crystal & space group & theory & result \\
\hline
t-LaNbO4 & - & DFT-PBE & unit cell volume (24 atoms) 346.9 Å³ \\
YScAlN3 & No. 44 & DFT-PBE & unit cell volume 140.9 Å³; number of formula units Z 2 \\
TaMn2B4 & No. 71 & DFT-r2SCAN & unit cell volume 123.3 Å³; number of formula units Z 2 \\
lonsdaleite (C) & P63/mmc & DFT-PBEsol & unit cell volume 22.52 Å³; number of atoms in the cell 4 \\
Sr2HfSe4 & No. 139 & PET-MAD-S 1.6 (machine-learned potential) & unit cell volume 409.8 Å³; number of atoms in the cell 14 \\
Ga3Al2As4Sb & No. 160 & DFT-r2SCAN & unit cell volume (hexagonal axes) 719.3 Å³; number of formula units Z 3 \\
TaRu2Fe & Fm-3m & PET-OMat-S (machine-learned potential) & unit cell volume (16 atoms) 235.5 Å³ \\
NaCsSe & P4/nmm & DFT-PBEsol & unit cell volume (Z = 2) 220.3 Å³ \\
InAl2Sb2As & No. 156 & PET-OMat-S (machine-learned potential) & unit cell volume 179.0 Å³; number of formula units Z 1 \\
Mn2SeSO8 & No. 38 & SevenNet-l3i5 (machine-learned potential) & unit cell volume 319.4 Å³; number of formula units Z 2; volume per atom 13.31 Å³ \\
Mg2SiSn & No. 139 & DFT-r2SCAN & unit cell volume 163.2 Å³; number of formula units Z 2; volume per atom 20.40 Å³ \\
SnNbAsO6 & No. 149 & SOGGA & unit cell volume (9 atoms) 105.3 Å³; volume per atom 11.71 Å³ \\
AlBNP & Pmc21 & DFT-r2SCAN & unit cell volume 92.45 Å³; number of formula units Z 2 \\
MgCuO2 & No. 67 & DFT-PBEsol & unit cell volume (16 atoms) 149.3 Å³ \\
Fe4AlGe3 & No. 229 & DFT-HSE06 & unit cell volume (Z = 2) 178.8 Å³ \\
BeB2ON2 & No. 156 & DFT-r2SCAN & unit cell volume (12 atoms) 74.04 Å³ \\
Mn3Al2Ge & Cmmm & DFT-r2SCAN & unit cell volume (12 atoms) 159.6 Å³; volume per atom 13.30 Å³ \\
PdPtS2 & Pmm2 & DFT-PBE & unit cell volume 230.0 Å³; number of formula units Z 3; volume per atom 19.17 Å³ \\
LuYPt6 & No. 225 & DFT-r2SCAN & unit cell volume 541.8 Å³; number of formula units Z 4 \\
TaNbGe & Fmmm & DFT-r2SCAN & unit cell volume (Z = 8) 405.2 Å³ \\
GeSi11 & No. 25 & GFN1-xTB (tight binding) & unit cell volume (Z = 1) 266.0 Å³ \\
Mn3F8·12H2O & No. 2 & r2SCAN+U+rVV10 & unit cell volume 410.8 Å³; number of atoms in the cell 47 \\
tetragonal MgF2 & - & DFT-r2SCAN & unit cell volume (Z = 2) 65.10 Å³; volume per atom 10.85 Å³ \\
YAuSn & No. 186 & optB86b-vdW & unit cell volume 139.4 Å³; number of formula units Z 2 \\
chalcopyrite CdGeP2 & - & DFT (LDA) & unit cell volume 345.3 Å³; number of atoms in the cell 16 \\
Tl3CrSb2Te6 & C2/m & r2SCAN+rVV10 & unit cell volume (24 atoms) 758.2 Å³ \\
Sc2GaO4 & No. 14 & DFT-r2SCAN & unit cell volume (28 atoms) 360.6 Å³ \\
Sn2BiTaO6 & No. 25 & DFT (LDA) & unit cell volume 157.7 Å³; number of atoms in the cell 10 \\
TaNbNi4Cu2 & No. 25 & DFT-PBEsol & unit cell volume 97.74 Å³; number of atoms in the cell 8 \\
(H3O)SbF6 & No. 199 & r2SCAN+rVV10 & unit cell volume 983.0 Å³; number of formula units Z 8 \\
OsIn3 & No. 136 & DFT-PBEsol & unit cell volume 354.8 Å³; number of formula units Z 4 \\
Y7Cu16ZnO32 & No. 1 & DFT-HSE06 & unit cell volume (Z = 1) 601.4 Å³ \\